Simulation summary

With r2SCAN shifted to the HSE06 gap, we obtain for monoclinic RbCrGeS₃ [P2₁/m] a static refractive index n(0) of 2.69, an electronic contribution to the dielectric constant of 7.24, a 589 nm refractive index of 3.07, a birefringence Δn at long wavelengths of 0.617, a birefringence at a wavelength of 589 nm of 0.813 and an optical absorption edge at 1 μm⁻¹ (direct transitions only) of 1.60 eV.
Calculations on Sn2SiSe6 [Ibam] with HSE06 hybrid DFT yield a computed VBM–CBM gap of 1.90 eV.